K2NaCrH6 [Fm-3m, no. 225] by r²SCAN -> cell volume 532.8 Å³, number of atoms in the cell 40
V4CrNi [P4/mmm, no. 123] by r²SCAN -> cell volume (Z = 1) 74.52 Å³, volume per atom 12.42 Å³